Calculated properties

Within DFT-PBEsol, L12 NbCo3 is found to have an electron-phonon coupling strength λ of 0.192 and an electronic mean free path at T = 300 K of 9.713 nm. MgCuPdAu in Pmmm, no. 47 (at the lattice parameters of MgPtPdAu) was studied in DFT-PBEsol, where its electron-phonon coupling strength λ equals 0.133 and its electronic mean free path at T = 300 K equals 31.09 nm. InAuNiSn in P3m1, no. 156 (+0.75% equibiaxial strain in (11-20)) was studied in DFT-r2SCAN, where its electron-phonon coupling strength λ equals 0.421 and its electronic mean free path at T = 300 K equals 10.86 nm. NbTiMo2 in Imm2 (on the lattice of NbWMo2) was studied in DFT-r2SCAN, where its electron-phonon coupling strength λ equals 0.528 and its electronic mean free path at T = 300 K equals 6.327 nm. NbWSiP in Imm2, no. 44 was studied in DFT-r2SCAN (remark: doubtful), where its electron-phonon coupling strength λ equals 0.085 and its electronic mean free path at T = 300 K equals 29.25 nm. Within DFT-r2SCAN, cubic Ti2C is found to have an electron-phonon coupling strength λ of 0.172 and an electronic mean free path at T = 300 K of 9.358 nm. Within DFT-PBEsol, ZrHfAlC in P-3m1, no. 164 (at the lattice parameters of ZrNbAlC) (remark: doubtful) is found to have an electron-phonon coupling strength λ of 0.223.